Calculated properties

RhTa2Ti2 (I4/mmm, no. 139) by r²SCAN => energy above the convex hull 53 meV atom⁻¹, cohesive energy of the solid 6.50 eV/atom, total density of states (TDOS) at EF 0.98 per eV per atom, bare electronic specific heat coefficient γ 11.50 mJ/(mol K²), mass per unit volume 11.37 g cm⁻³, energy of formation including the spin-orbit interaction -0.356 eV/atom
Ga16Co3Gd4 (P4/mmm, no. 123) by r²SCAN => energy above the convex hull 0.0 meV atom⁻¹, cohesive energy of the solid 3.79 eV/atom, total density of states (TDOS) at EF 0.18 per eV per atom, bare electronic specific heat coefficient γ 9.4 mJ/(mol K²), mass per unit volume 8.02 g cm⁻³
NiAs2O4 (P42/mbc, no. 135) by r2SCAN+U => constant-volume heat capacity at 50 K 23.1 J/(mol K), constant-volume heat capacity at 100 K 58.8 J/(mol K), constant-volume heat capacity at 200 K 107.8 J/(mol K), constant-volume heat capacity at 298 K 134.4 J/(mol K), constant-volume heat capacity at 600 K 161.7 J/(mol K), constant-volume heat capacity at 1000 K 170.1 J/(mol K)
mcbirneyite (V2Cu3O8) by harmonic phonons in HSE06 (with PBEsol+U's Born charges) => HSE06 vibrational entropy S_vib at 298 K 259 J/(mol K), harmonic vibrational specific heat Cv at T = 298 K calculated with HSE06 238 J/(mol K), high-to-low edge ratio of the lowest-lying vibrational band gap with the HSE06 hybrid functional (1 for a gapless spectrum) 1.01, HSE06 highest zone-center phonon frequency without the non-analytical correction 941 cm⁻¹, HSE06 imaginary soft-mode frequency (most negative value, 0 if none) 0 cm⁻¹, minimum Γ-point optical mode frequency with the HSE06 hybrid functional (imaginary modes negative) 84 cm⁻¹
ZnSeF (C2, no. 5) by r²SCAN => vibrational entropy at 50 K 16.5 J/(mol K), vibrational entropy at 100 K 39.9 J/(mol K), vibrational entropy at 200 K 76.8 J/(mol K), vibrational entropy at 298 K 102.9 J/(mol K), vibrational entropy at 600 K 152.4 J/(mol K), vibrational entropy at 1000 K 189.9 J/(mol K)
Ag9In4 with Ni substituted for 4 of the 36 Ag atoms and Pb for 3 of the 16 In atoms by r²SCAN => volume change on formation from the elements -6.33 %, formation energy (E_form) -0.0194 eV/atom, energy above competing phases 0.048 eV/atom
Pd2MgSr2 (Fdd2, no. 43) by r²SCAN => energy above the convex hull 9 meV atom⁻¹, cohesive energy of the solid 3.27 eV/atom, total density of states (TDOS) at EF 0.39 per eV per atom, bare electronic specific heat coefficient γ 4.65 mJ/(mol K²), mass per unit volume 5.29 g cm⁻³
AlPt5Cr2 (Pbam, no. 55) by r²SCAN => energy above the convex hull 25 meV atom⁻¹, cohesive energy of the solid 5.46 eV/atom, total density of states (TDOS) at EF 0.62 per eV per atom, bare electronic specific heat coefficient γ 11.68 mJ/(mol K²), mass per unit volume 15.64 g cm⁻³, energy of formation including the spin-orbit interaction -0.564 eV/atom
CoNiScGe (F-43m, no. 216), pressure: 15 GPa by PBEsol+DMFT => γel 12.076 mJ/(mol K²)
NbV2Al (P4/mmm) by r²SCAN => energy above the convex hull 76 meV atom⁻¹, cohesive energy of the solid 5.10 eV/atom, total density of states (TDOS) at EF 0.24 per eV per atom, bare electronic specific heat coefficient γ 2.24 mJ/(mol K²), mass per unit volume 5.93 g cm⁻³
a-Hf0.65Al0.2Si0.15O0.76N0.76 by r2SCAN+rVV10 (remark: a learned potential made the glass) => vibrational entropy at 300 K 2.18 k_B per atom, zero-point energy 78.0 meV atom⁻¹
Mg2Ir5B2P (P4/mbm) by r²SCAN => energy above the convex hull 8 meV atom⁻¹, cohesive energy of the solid 6.01 eV/atom, total density of states (TDOS) at EF 0.27 per eV per atom, bare electronic specific heat coefficient γ 6.4 mJ/(mol K²), mass per unit volume 13.99 g cm⁻³, energy of formation including the spin-orbit interaction -0.502 eV/atom
MoIr2Zn (Cmmm) by PBEsol+DMFT => γel 5.020 mJ/(mol K²)
GaHf3Sc2Sb3 (P63/mcm, no. 193), element: Sb by r2SCAN+rVV10, harmonic => upper-to-lower edge frequency ratio of the lowest phonon band gap (r2SCAN, 1 if no gap) 1, E_ZPE (r2SCAN) 28.0 meV atom⁻¹, lattice vibrational entropy (r2SCAN, T = 298 K) 323.1 J/(mol K), r2SCAN Sb-projected mean phonon frequency ⟨ω⟩ 136 cm⁻¹, mean force constant of Sb (r2SCAN) 145 N/m, single-axis r.m.s. atomic displacement √⟨u²⟩ of Sb at T = 0 K (r2SCAN meta-GGA) 0.0339 Å
ZnAuPdNi (Pmmm, no. 47) by PBEsol+DMFT => γel 19.292 mJ/(mol K²)
Ni5Ce2C3 (P4/mbm, no. 127) by r²SCAN => energy above the convex hull 0.0 meV atom⁻¹, cohesive energy of the solid 5.71 eV/atom, total density of states (TDOS) at EF 0.72 per eV per atom, bare electronic specific heat coefficient γ 17.1 mJ/(mol K²), mass per unit volume 7.57 g cm⁻³